Crystal  Space group  Theory  Result
LuScS3  R3c  r2SCAN+rVV10  unit-cell volume (hexagonal axes, Z = 6) 664.5 Å³
Ag2Se  P-3m1  HSE06  unit-cell volume 63.07 Å³; number of atoms in the cell 3
NbSn  I4/mmm  PBEsol  unit-cell volume (8 atoms) 175.4 Å³
RbAlSbH  P3m1  PBEsol  unit-cell volume 104.5 Å³; number of formula units Z 1
Sb2O3  Pnma  r2SCAN  unit-cell volume 369.2 Å³; number of atoms in the cell 20
AgSeO3  P-1  vdW-DF3-opt2  unit-cell volume (10 atoms) 161.0 Å³
AlSiP3  Pnma  r2SCAN  unit-cell volume (Z = 4) 356.0 Å³
Sc7As3  I4/mcm  r2SCAN  unit-cell volume (Z = 8) 1670 Å³